Within OFR2, Au substituting for Ni in LaNiCuGa (space group R3m) (1 in 8) is found to have an electronic DOS in a window of about ±0.4 eV centered on the Fermi energy of 0.720 states/eV per atom.
Within DFT-PBEsol, Y5ZrSb6 (space group C2/m, No. 12) is found to have an electronic DOS in a window of about ±0.4 eV centered on the Fermi energy of 0.278 states/eV per atom, a G_VRH of 40.27 GPa, a VRH Young's modulus of 101.6 GPa, a Poisson's ratio (Hill) of 0.262, an aggregate compressional wave velocity VP of 4.440 km/s and a transverse wave speed cT in a polycrystalline solid of 2.522 km/s.
Fe substituting for Pt (site 1 of 3) in Co4Pt5Zn (space group P4/mmm) (20% Fe) was studied in DFT-HSE06, where its electronic DOS in a window of about ±0.4 eV centered on the Fermi energy equals 0.300 states/eV per atom, its spin polarization near EF equals -33.50 %, its total spin moment per cell equals 12.67 μB and its highest spin magnetic moment among all atomic sites equals 3.262 μB.
A Pb atom occupying an In lattice site (PbIn) in Sc3Pd2In3 (space group P-62m, No. 189) (1/9 substitution) was studied in DFT-PBEsol, where its electronic DOS in a window of about ±0.4 eV centered on the Fermi energy equals 0.572 states/eV per atom.
Within DFT-PBEsol, L12 Fe3Ga is found to have an electronic DOS in a window of about ±0.4 eV centered on the Fermi energy of 0.676 states/eV per atom, a spin polarization near EF of -14.36 % and a highest spin magnetic moment among all atomic sites of 2.345 μB. In the lab, Fe3Ga (Fm-3m) shows an ordered moment of 1.5 μB (for Fe, 298 K, site A).
Pb3TaZr2O9 (space group P-3m1, No. 164) (at the lattice parameters of Pb3TaTi2O9) was studied in DFT-r2SCAN, where its electronic DOS in a window of about ±0.4 eV centered on the Fermi energy equals 0.288 states/eV per atom.
Y3Ni3Cd2N2 (space group R-3m, No. 166) was studied in MS-B86bl, where its electronic DOS in a window of about ±0.4 eV centered on the Fermi energy equals 0.485 states/eV per atom.
Within HSE06+D3(BJ), MoReS4 (space group Pmmn, No. 59) is found to have an electronic DOS in a window of about ±0.4 eV centered on the Fermi energy of 0.299 states/eV per atom.
Within DFT-HSE06, a neutral vacancy on the In sublattice (VIn) (next to 1 Hg, 2 Se and 3 Te) in In4HgSeTe2 (space group P2/m, No. 10) (32-atom host supercell) is found to have an electronic DOS in a window of about ±0.4 eV centered on the Fermi energy of 0.310 states/eV per atom.
A neutral vacancy on the Ge sublattice (VGe) in LaTiGe3 (space group P63/mmc, No. 194) (30-atom host supercell) was studied in DFT-PBEsol, where its electronic DOS in a window of about ±0.4 eV centered on the Fermi energy equals 0.429 states/eV per atom.
Bi substituting for Al (next to 5 Al and 6 Cu) in eta2-AlCu (space group C2/m) (1 in 15) was studied in DFT-HSE06, where its electronic DOS in a window of about ±0.4 eV centered on the Fermi energy equals 0.210 states/eV per atom.
Cu substituting for Pt in Zr4PtAg (space group P4/mmm) (1 in 4) was studied in DFT-PBEsol, where its electronic DOS in a window of about ±0.4 eV centered on the Fermi energy equals 0.681 states/eV per atom.
Within BEEF-vdW, VMo2 (space group Cmcm, No. 63) is found to have an electronic DOS in a window of about ±0.4 eV centered on the Fermi energy of 0.615 states/eV per atom.
Fe3AlSiGe (space group Pmma, No. 51) (superlattice period 2 + 2) was studied in TASK, where its electronic DOS in a window of about ±0.4 eV centered on the Fermi energy equals 0.562 states/eV per atom.
Within LDA+SOC, VRh3 (space group Pm-3m) is found to have an electronic DOS in a window of about ±0.4 eV centered on the Fermi energy of 0.779 states/eV per atom.
Within DFT-HSE06, ordered Mn3Ge0.5Si0.5 (space group Pm-3, No. 200) (remark: doubtful: the result may owe much to the strain of another method's geometry) is found to have an electronic DOS in a window of about ±0.4 eV centered on the Fermi energy of 0.390 states/eV per atom, a spin polarization near EF of -25.94 % and a highest spin magnetic moment among all atomic sites of 3.510 μB.
ZrNbMo2SiGe (space group P21, No. 4) (superlattice period 2 + 2) was studied in HISS, where its electronic DOS in a window of about ±0.4 eV centered on the Fermi energy equals 0.419 states/eV per atom.
LaHf2Cd3In6 (space group C2/m, No. 12) was studied in SOGGA, where its electronic DOS in a window of about ±0.4 eV centered on the Fermi energy equals 0.373 states/eV per atom.
A neutral vacancy on the Sn sublattice (VSn) in UPdSn (space group P63/mmc, No. 194) (36-atom host supercell) was studied in DFT-r2SCAN, where its electronic DOS in a window of about ±0.4 eV centered on the Fermi energy equals 0.840 states/eV per atom, its spin polarization near EF equals 51.20 %, its total spin moment per cell equals 35.52 μB and its highest spin magnetic moment among all atomic sites equals 2.524 μB.
VCrPt14 (space group Imm2, No. 44) was studied in DFT-r2SCAN, where its electronic DOS in a window of about ±0.4 eV centered on the Fermi energy equals 1.281 states/eV per atom, its spin polarization near EF equals 22.91 % and its highest spin magnetic moment among all atomic sites equals 3.457 μB.
Nb2AgRuIr2Cu2 (space group Pmmm, No. 47) (superlattice period 1 + 1) was studied in DFT-PBEsol, where its electronic DOS in a window of about ±0.4 eV centered on the Fermi energy equals 0.625 states/eV per atom.
A Co atom occupying a Ni lattice site (CoNi) in CuNiIrS4 (space group Imma, No. 74) (1/4 substitution) was studied in DFT-HSE06, where its electronic DOS in a window of about ±0.4 eV centered on the Fermi energy equals 0.318 states/eV per atom.
Within DFT (LDA), chromium mononitride (space group I4/mmm, No. 139) is found to have an electronic DOS in a window of about ±0.4 eV centered on the Fermi energy of 0.908 states/eV per atom and a highest spin magnetic moment among all atomic sites of 1.971 μB. Experimentally, CrN (orthorhombic, Pnma) has an ordered moment of 2.4 μB (for Cr).
MoFe3B4 (space group Pm) was studied in optPBE-vdW, where its electronic DOS in a window of about ±0.4 eV centered on the Fermi energy equals 0.707 states/eV per atom, its spin polarization near EF equals -41.30 % and its highest spin magnetic moment among all atomic sites equals 1.867 μB.